Computed values

With r2SCAN meta-GGA, we obtain for BaCa2Pt9 (R-3m) an energy above hull (E_hull) of 0.0 meV atom⁻¹, an E_coh of 5.58 eV atom⁻¹, a total DOS at the Fermi energy of 0.46 per eV per atom, a band-structure Sommerfeld coefficient γ_band of 13.0 mJ/(mol K²), a crystal density of 14.41 g/cm3 and a ΔHf (incl. SOC) of -0.770 eV atom⁻¹.
Calculations on YNi4Pt8 (I4/mmm) with r2SCAN meta-GGA yield an energy above hull (E_hull) of 53 meV atom⁻¹, an E_coh of 5.61 eV atom⁻¹, a total DOS at the Fermi energy of 0.91 per eV per atom, a band-structure Sommerfeld coefficient γ_band of 27.8 mJ/(mol K²), a crystal density of 16.15 g/cm3 and a ΔHf (incl. SOC) of -0.347 eV atom⁻¹.
Calculations on Y3ZnGa3Ge2 (P-62m) with r2SCAN meta-GGA yield an energy above hull (E_hull) of 86 meV atom⁻¹, an E_coh of 4.02 eV atom⁻¹, a total DOS at the Fermi energy of 0.31 per eV per atom, a band-structure Sommerfeld coefficient γ_band of 6.57 mJ/(mol K²) and a crystal density of 6.34 g/cm3.
With r2SCAN meta-GGA, we obtain for LaNi5B2 (Immm) an energy above hull (E_hull) of 68 meV atom⁻¹, an E_coh of 5.29 eV atom⁻¹, a total DOS at the Fermi energy of 0.42 per eV per atom, a band-structure Sommerfeld coefficient γ_band of 8.00 mJ/(mol K²) and a crystal density of 8.08 g/cm3.
With r2SCAN meta-GGA, we obtain for Sc4In (I4/mmm) an energy above hull (E_hull) of 97 meV atom⁻¹, an E_coh of 3.91 eV atom⁻¹, a total DOS at the Fermi energy of 0.56 per eV per atom, a band-structure Sommerfeld coefficient γ_band of 6.55 mJ/(mol K²) and a crystal density of 4.03 g/cm3.
Calculations on Mg3MnCo8 (R3m) with r2SCAN meta-GGA yield an energy above hull (E_hull) of 29 meV atom⁻¹, an E_coh of 3.86 eV atom⁻¹, a total DOS at the Fermi energy of 0.65 per eV per atom, a band-structure Sommerfeld coefficient γ_band of 18.5 mJ/(mol K²) and a crystal density of 6.38 g/cm3.
With r2SCAN meta-GGA, we obtain for Hf5MnRu4 (P4/mmm) an energy above hull (E_hull) of 28 meV atom⁻¹, an E_coh of 6.71 eV atom⁻¹, a total DOS at the Fermi energy of 0.31 per eV per atom, a band-structure Sommerfeld coefficient γ_band of 7.3 mJ/(mol K²), a crystal density of 13.53 g/cm3 and a ΔHf (incl. SOC) of -0.702 eV atom⁻¹.
With r2SCAN meta-GGA, we obtain for TaPt8Zn2 (C2/m) an energy above hull (E_hull) of 89 meV atom⁻¹, an E_coh of 5.62 eV atom⁻¹, a total DOS at the Fermi energy of 0.70 per eV per atom, a band-structure Sommerfeld coefficient γ_band of 18.1 mJ/(mol K²), a crystal density of 18.68 g/cm3 and a ΔHf (incl. SOC) of -0.483 eV atom⁻¹.